Simulation summary

1. orthorhombic In2SnO5 [Cmcm], substitutional Cl impurity at the O site, Wyckoff position 8f (0, 0.05, 0.12), at the chemical potential limit most favorable to the defect: r2SCAN with HSE06 band edges (remark: further charges may be stable) formation energy (charge +1, Fermi level at VBM) -1.67 eV, formation energy (charge 0, Fermi level at VBM) 1.22 eV
2. monoclinic Sc2GeTe4 [C2/m], Ge-on-Sc antisite, Δμ at the growth limit of lowest defect ΔHf: r2SCAN+rVV10 with HSE06 band edges formation energy (charge -1, Fermi level at VBM) 0.40 eV